Computed values

| compound | symmetry | method | absorption of a small sphere in water (400 to 700 nm) [μm²/μm³] | absorption of a small sphere in water (700 to 1350 nm) [μm²/μm³] |
|---|---|---|---|---|
| AuSn2S | R-3m | r²SCAN | 11 | 3.9 |
| Tl2AgBa3 | Cmmm | r²SCAN | 31 | 6.3 |
| In4SbTe3 | I4/mmm | r²SCAN+rVV10 | 12 | 9.8 |
| Zn11Ca3 | Immm | r²SCAN | 15 | 3.3 |
| TaFeCoNi | Pmmm | r²SCAN | 7.7 | 2.6 |
| AlPd5Hf | P4/mmm | r²SCAN | 8.2 | 3.2 |
| AgZr6C4 | Cmcm | r²SCAN | 15 | 7.5 |
| Ir3Sr | R-3m | r²SCAN | 12 | 3.6 |
| Al5CuLa | P4/mmm | r²SCAN | 11 | 4.7 |
| PdIr3Ca2Si4 | P-4m2 | r²SCAN | 24 | 4.3 |
| Sc5RuIn4 | P4/mmm | r²SCAN | 15 | 5.9 |
| Au5Zn3 | Immm | r²SCAN | 24 | 1.3 |
| GaHf5 | Cmmm | r²SCAN | 15 | 4.2 |
| SnIn3Pt4Y2 | P-4m2 | r²SCAN | 19 | 5.4 |
| erbium monoantimonide | Pm-3m | r²SCAN+rVV10 | 13 | 13 |
| Ga2AgPtCa | P4/nmm | r²SCAN | 28 | 4.1 |